Computed values

| Formula | Symmetry | System | Theory | Remark | ΔE_sub [eV] |
|---|---|---|---|---|---|
| magnesium tetraboride | Pnma, #62 | Sc on the Mg site (ScMg), 1 in 8 | DFT-r2SCAN | - | -0.7 |
| Lu2ScAlO6 | C2/m, #12 | Y on the Sc site (YSc), 1 in 4 | DFT-r2SCAN | - | 1.1 |
| γ-Ba4Ta2O9 | P6_3/m, #176 | In on the Ta site (InTa), 1 in 4 | SevenNet-0 (machine-learned potential) | - | 8.7 |
| 1T-hafnium ditelluride | P-3m1, #164 | Ca on the Hf site (CaHf), 1 in 9 | DFT-r2SCAN | doubtful: it includes the strain energy of another functional's geometry | 0.2 |
| SnSi5C3Ge3 | Pmm2, #25 | B on the C site (BC) (site 1 of 3), 1 in 12 | r2SCAN+SOC | doubtful: it includes the strain energy of another functional's geometry | -0.9 |
| Sr2CuGa | R3m, #160 | Ca on the Sr site (CaSr) (site 1 of 2), 1 in 14 | DFT-r2SCAN | - | 0.0 |
| cubic Laves phase uranium dialuminide | - | Sr on the U site (SrU), 1 in 8 | DFT-HSE06 | doubtful: it includes the strain energy of another functional's geometry | -1.1 |
| pentaniobium trisilicide | Fmmm, #69 | In on the Si site (InSi) (site 3 of 3), 1 in 12 | r2SCAN+SOC | doubtful: it includes the strain energy of another functional's geometry | 3.0 |
| Y2I3 | C2/m, #12 | Zr on the Y site (ZrY) (9-fold site), 1 in 12 | rVV10 | - | 1.2 |
| chalcopyrite CuGaSe2 | I-42d | Ti substituting for Ga, 1 in 8 | DFT-PBEsol | - | -0.3 |
| Sr5Pt2Sn | Fmmm, #69 | Ni on the Pt site (NiPt), 1 in 8 | DFT-HSE06 | - | 2.1 |
| Sr4IrO6 | R-3c, #167 | Te on the Ir site (TeIr), 1 in 4 | DFT-r2SCAN | doubtful | -0.9 |
| layered hexagonal MgMoN2 | - | Sn on the Mo site (SnMo), 1 in 8 | DFT-r2SCAN | - | 6.3 |
| Bi3SbSe3Te3 | Cm, #8 | Hf on the Bi site (HfBi) (site 2 of 3), 1 in 9 | optPBE-vdW | - | -1.6 |
| ordered MoS1.5Te0.5 | P-3m1, #164 | Se on the Te site (SeTe), 1 in 6 | HSE06+D3(BJ) | doubtful: it includes the strain energy of another functional's geometry | -1.0 |
| IrPt4Pd3 | C2/m, #12 | Ag on the Pd site (AgPd) (next to 4 Pd and 8 Pt), 1 in 12 | DFT-r2SCAN | - | 0.1 |